DFT results

[r2SCAN+rVV10] InSbS3 (space group Pnma): calculated least direct gap = 1.81 eV, calculated band gap with spin-orbit coupling = 1.63 eV
[r²SCAN] La3MgPd12 (space group P4/mmm): reflectance (450 nm) = 49 %, reflectance (550 nm) = 48 %, reflectance (633 nm) = 45 %, reflectance (650 nm) = 45 %
[r2SCAN+rVV10] RbPuI4 (space group C2/m): electron mass within layers = 5.0 m_e, electron density of states mass = 7.5 m_e, effective density of conduction states at 300 K = 5.1e+20 per cm³, distance to the next conduction band of its spin = 0.20 eV, distance to the conduction bottom of the other spin = 1.72 eV, hole mass = 21 m_e
[r2SCAN with HSE06 band edges] rubidium periodate (RbIO4) (space group I41/a), Sr-on-Rb substitution, in equilibrium with the phases into which the crystal would decompose (remark: further charges may be stable): formation energy with Fermi level in mid gap = -0.38 eV
[PBEsol] VInO3 (space group R-3) (remark: doubtful: differences from other cells or methods may come from unequal k-meshes, smearings or other settings): lowest optical phonon at the zone centre (negative if imaginary) = 128.8 cm⁻¹
[LDA] Ir6Zn3Al2Ga (space group Immm): density of states within about 0.4 eV of the Fermi level = 0.317 states/eV per atom
[r2SCAN with HSE06's shift] Si0.51B0.42K0.07O1.685 glass (remark: a learned potential made the glass): calculated Tauc gap = 7.77 eV, refractive index at 633 nm = 1.468
[r²SCAN] BaMg2ZnIn (space group I4mm): plasma frequency = 4.13 eV, rms Fermi velocity = 5.38 ×10⁵ m/s, resistivity times mean free path = 17.5 ×10⁻¹⁶ Ω m², lowest plasma frequency = 3.88 eV, highest plasma frequency = 4.60 eV, resistivity times mean free path along best axis = 17.0 ×10⁻¹⁶ Ω m²
[r2SCAN with HSE06 band edges] Na2Ta4O11 (space group R-3c), C-on-O substitution, site 18e at 0.75 0 0.25: transition level above valence band (+4/+2) = 2.68 eV, transition level below conduction band (+4/+2) = 2.34 eV, transition level above valence band (+2/+1) = 2.88 eV, transition level below conduction band (+2/+1) = 2.14 eV
[r²SCAN] CuAl5Se8 (space group C2), at 300 K: cubic forces at classical thermal displacements percent of harmonic = 18, four phonon percent of heat carrying phonons scattering = 10, tunnelling percent of conductivity = 2
[PBEsol] AlSn2NbO6 (space group Amm2) (remark: doubtful): electron effective mass = 0.88 electron masses
[r²SCAN] Sr2AuZn3 (space group Fmmm): mean Bader charge (Sr) = 1.38 e, mean Bader charge (Au) = -1.30 e, mean Bader charge (Zn) = -0.48 e
[r²SCAN] Ca2Pd3As3 (space group Immm): reflectance (450 nm) = 42 %, reflectance (550 nm) = 43 %, reflectance (633 nm) = 45 %, reflectance (650 nm) = 45 %
[r²SCAN] RhSb2 (space group P21/c), 121Sb Mössbauer spectrum: mean isomer shift against InSb = -0.29 mm/s
[r2SCAN+rVV10 shifted to the HSE06 gap] ZnPdCl6 (space group P-31c): calculated onset above band gap = 0.07 eV, onset of direct absorption at 10 per μm = 2.89 eV, direct absorption at 589 nm = 0.00 per μm, efficiency of an ideal solar cell 0.5 μm thick by direct absorption = 8.1 %
[r²SCAN] ScGaAl2O6 (space group C2/c), at 600 K: frequency below which heat is carried (50%) = 86 cm-1, frequency below which heat is carried (90%) = 337 cm-1
[r2SCAN+rVV10] amorphous Ge19As17S33Se31 (remark: a learned potential made the glass): harmonic heat capacity (500 K) = 0.392 J/(g K), harmonic heat capacity (600 K) = 0.396 J/(g K)
[HSE06] InAu2Sb (space group P4/mmm): calculated band gap = 0.00 eV
[r2SCAN+rVV10] chalcopyrite MgSnSb2, at 600 K: frequency below which heat is carried (50%) = 25 cm-1, frequency below which heat is carried (90%) = 58 cm-1
[r²SCAN] V2Pd (space group P4/nmm): log moment slope with log volume = 7.76, hydrostatic bulk modulus = 166 GPa
[PBEsol] HgMg3TeSe3 (space group R3m): electron effective mass = 0.13 electron masses
[r²SCAN] TiNi2Pd6 (space group C2/m): electrons per atom (filled shells, Ti 3d) = 2.7, band centre from the Fermi level (filled shells, Ti 3d) = -2.75 eV, electrons per atom (filled shells, Ni 3d) = 8.8, band centre from the Fermi level (filled shells, Ni 3d) = -1.77 eV, electrons per atom (filled shells, Pd 4d) = 9.3, band centre from the Fermi level (filled shells, Pd 4d) = -3.14 eV
[r2SCAN+rVV10] cubic cobalt disilicide (111) deposited on monoclinic Gd3BiO3(001) (remark: this method failed a lab check: work of separation): work of separation = 1.34 J/m²
[r2SCAN+rVV10] Fr2AgBiI6 (space group Fm-3m): band centre from the valence band top (filled shells, I 5p) = -1.81 eV